At the self-consistent phonons (a learned potential corrected by r2SCAN, on DFT's structure as the potential relaxed it when warm) level, Rb$_{2}$Ce$_{3}$O$_{6}$ (space group C2/m, No. 12) shows a vibrational free energy at 300 K by SCPH in a potential corrected to r2SCAN of -6.8 meV per atom, a volume at 300 K by SCPH in a potential corrected to r2SCAN of 20.75 Å³ per atom and an anharmonicity σ at 300 K by SCPH in a potential corrected to r2SCAN of 0.245.